First-principles data

GGA-PBEsol gives Nb₅SiC₆ (#157) a cell volume of 148.9 Å³ and a number of formula units Z of 1.
GGA-PBEsol predicts that Ca₆As₃BrCl₂ (#157) has a cell volume of 356.2 Å³, a number of formula units Z of 1 and a volume per atom of 29.69 Å³.
PBE+D3(BJ) predicts that BiSnSbS₄ (#119) has a cell volume (Z = 2) of 346.1 Å³.
PET-OMATPES (a learned potential that was trained on r2SCAN), at its own relaxed structure and not DFT's gives CuAl2O4 (Fd-3m) a cell volume (Z = 8) of 523.6 Å³.
r2SCAN+U predicts that Fe₂RbCl₆ (#187) has a cell volume of 257.1 Å³, a number of atoms in the cell of 9 and a volume per atom of 28.57 Å³.
PET-MAD-S 1.6 (machine-learned potential) gives Pt₄Sc₂YLa (#123) a cell volume of 161.0 Å³ and a number of formula units Z of 1.
r2SCAN+rVV10 predicts that CuK₃S₂ (#167) has a cell volume (hexagonal axes) of 1072 Å³ and a number of formula units Z of 6.
optB88-vdW predicts that Al₂ScTe₄ (#166) has a cell volume (hexagonal axes) of 659.2 Å³ and a number of atoms in the cell of 21.
PET-MAD-S 1.6 (machine-learned potential) predicts that Al7P2As5 (R3m) has a cell volume (hexagonal axes) of 933.2 Å³, a number of atoms in the cell of 42 and a volume per atom of 22.22 Å³.
SevenNet-l3i5 (machine-learned potential) predicts that scheelite-type WPbO₄ has a cell volume (24 atoms) of 378.6 Å³.
HSE gives BaYO₄B (#38) a cell volume (84 atoms) of 1218 Å³.
r²SCAN predicts that Al₃TiC₃ (#194) has a cell volume of 152.9 Å³ and a number of formula units Z of 2.
r2SCAN+rVV10 predicts that Ti2WS8 (Pm) has a cell volume (Z = 2) of 420.0 Å³.
r2SCAN+U gives CuAg₂P₄O₁₂ (#15) a cell volume of 974.3 Å³, a number of formula units Z of 4 and a volume per atom of 12.82 Å³.
r²SCAN gives Mg₄HgSe₄Te (#44) a cell volume of 566.1 Å³ and a number of formula units Z of 2.
SCAN predicts that ZrI₃ (#59) has a cell volume (Z = 4) of 653.8 Å³ and a volume per atom of 40.86 Å³.